Computed values

Sr7La (space group Fm-3m) was studied in r2SCAN meta-GGA, where its CIE 1976 lightness equals 83, its CIE 1976 a* coordinate equals -1, its b* equals 2 and its chroma in the CIE L*a*b* colour space equals 2.